First-principles data

Cs2BaPb2S4 [C2/m] was studied in r2SCAN+rVV10, where its conventional cell volume equals 616.7 Å³ and its number of formula units Z equals 2. Within DFT-PBEsol, Pt2Al3Ga [Pn-3m] is found to have a conventional cell volume of 205.1 Å³ and a number of atoms in the cell of 12.